First-principles data

According to DFT (r2SCAN), ThNi₂Si₂ (No. 139) (remark: metallic, and in good metals electrons carry most of the heat) has a Pugh's ratio B/G of 1.95, a longitudinal sound velocity of 5.61 km/s, a transverse wave speed cT of 3.10 km/s, a mean sound velocity vm of 3.45 km/s, a Debye temperature θD of 410 K and a minimum phonon thermal conductivity of 1.0 W/m-K.

According to hybrid DFT (HSE06), ordered NaBa₀.₇₅Sr₀.₂₅As (No. 215) has a bulk modulus B of 28 GPa.

At the DFT-PBEsol level, K₂AlH₅ (No. 123) shows a lowest zone-centre optic mode frequency (negative when imaginary) of 101.5 cm⁻¹, an average high-frequency dielectric constant of 3.062, a long-wavelength index of refraction (isotropic average) of 1.750 and a Δn (ne − no) of 0.120.

At the r2SCAN+DMFT at 600 K with a fixed double counting level, Nb3Mo9Mn8C4 (R32) (double counting: fixed, bands: r2scan, kelvin: 600) shows a magnetic-ion contribution to the states at the poorer edge of the DMFT gap (0 if there is no gap or a wide band sets it) of 0.00 %.

At the DFT (r2SCAN) level, TaV₃Ga₂C₂ (No. 156) shows a ΔHf of -0.6 eV atom⁻¹.

At the r2SCAN+rVV10 level, an α-CdP₂(100)/cubic Ge(110) junction shows an interfacial work of separation of 1.12 J/m2, a shortest nearest-neighbor distance across the interface of 2.42 Å and an interfacial dipole energy of -0.74 eV.

At the DFT (r2SCAN) level, Pt₆Cu₂In (No. 136) shows a partial DOS of Pt 5d states at EF per eV and Pt atom of 0.56, a partial DOS of Cu 3d states at EF per eV and Cu atom of 0.17, a partial DOS of In 5s states at EF per eV and In atom of 0.095 and a partial DOS of In 5p states at EF per eV and In atom of 0.14.

According to hybrid DFT (HSE06), Al₃PtAu₂ (No. 123) has a mean density of states in a window of roughly ±0.2 eV centred on EF of 0.232 states/eV per atom.

At the DFT (r2SCAN) level, Ce5Y3N8 (R-3m) shows a magnetic moment per atom of 0.0 μB/atom.

According to DFT (r2SCAN), HoYCu₂O₄ (No. 164) has an E(VB) − E(VB−1) of 0.00 eV.

At the r2SCAN+U level, Zn₂Fe₃CrO₈ (No. 166) shows a vibrational free energy F_vib at T = 50 K of 67 meV per atom, a vibrational free energy F_vib at T = 100 K of 66 meV per atom, a vibrational free energy F_vib at T = 200 K of 59 meV per atom, a vibrational free energy F_vib at T = 298 K of 45 meV per atom, a vibrational free energy F_vib at T = 600 K of -36 meV per atom and a vibrational free energy F_vib at T = 1000 K of -198 meV per atom.

According to DFT (r2SCAN), cesium uranate (Cs₂UO₄) (No. 139) (calculated at 600 K) has a median vg (heat carriers, lowest-κ direction) of 1.7 km/s and a median phonon scattering time for heat-carrying modes in the direction of poorest heat conduction of 3.0 ps.

At the DFT-PBEsol level, ordered Cd₀.₂₅Hg₀.₇₅S (No. 160) shows a V/N of 25 Å^3/atom.

According to DFT (r2SCAN), LaNiCuP₂ (No. 119) has a 11 component of the elastic stiffness tensor in Voigt notation of 225 GPa, a 12 component of the elastic stiffness tensor in Voigt notation of 52.1 GPa, a 13 component of the elastic stiffness tensor in Voigt notation of 86.2 GPa, a 33 component of the elastic stiffness tensor in Voigt notation of 114 GPa, a 44 component of the elastic stiffness tensor in Voigt notation of 45.0 GPa and a 66 component of the elastic stiffness tensor in Voigt notation of 54.6 GPa.

At the r2SCAN+rVV10 and r2SCAN level, AgCd₂InS₄ (No. 8) (remark: signs depend on the cell's orientation) shows an e11 coefficient of 0.20 C/m2, an e12 coefficient of -0.23 C/m2, an e13 coefficient of -0.02 C/m2, an e15 coefficient of 0.34 C/m2, an e24 coefficient of -0.09 C/m2 and an e26 coefficient of -0.17 C/m2.

At the DFT (r2SCAN) level, Mn₂FeAl (No. 44) shows a 44 component of the elastic stiffness tensor in Voigt notation of 84.7 GPa, a 55 component of the elastic stiffness tensor in Voigt notation of 126 GPa and a 66 component of the elastic stiffness tensor in Voigt notation of 131 GPa.

According to r2SCAN+U, CoPdPt2O6 (Cmmm) has a Co-projected ⟨ωph⟩ of 169 cm⁻¹, a Pd-projected ⟨ωph⟩ of 221 cm⁻¹, a Pt-projected ⟨ωph⟩ of 204 cm⁻¹ and an O-projected ⟨ωph⟩ of 529 cm⁻¹.

According to DFT (r2SCAN), the (010) surface of BaZr2F11 (Ibam) (ending in half a plane of BaF over 2 F) has a mean tensile surface stress (τ11 + τ22)/2 of 0.1 N/m.

According to DFT (r2SCAN), MgZr₃N (No. 221) (remark: without LO-TO splitting) has a top zone-centre optical mode of 519 cm⁻¹.

According to r2SCAN+U, Pb2VO(PO4)2 (P21/c) has a ΔHf of -2.3 eV atom⁻¹.

According to rev-vdW-DF2, the (110) surface of VPt4Pd2 (C2/m) (3.5 Å film) (remark: doubtful: it includes the strain energy of another functional's geometry) has a surface energy of 2.2 J/m2.

According to WC, Pt₃AgRh₄ (No. 10) has a mean density of states in a window of roughly ±0.2 eV centred on EF of 1.451 states/eV per atom.

At the DFT (r2SCAN) level, VCo₂Ni (No. 166) shows a bulk resistivity times mean free path along the axis where the product is largest of 19.5 ×10⁻¹⁶ Ω m² and a transport spin polarisation of -10 %.

According to r2SCAN+rVV10, C18H26Lu2N2O20 (P-1) has a zz component of the N electric-field-gradient tensor in its principal axis system of -8.43 ×10²¹ V/m², an asymmetry parameter η of the N EFG tensor of 0.21, an absolute value of the nuclear quadrupole coupling constant of nitrogen of 4.16 MHz, a N NQR frequency ν_NQR (highest line) of 3.34 MHz, a zz component of the Lu electric-field-gradient tensor in its principal axis system of 7.01 ×10²¹ V/m² and an asymmetry parameter η of the Lu EFG tensor of 0.44.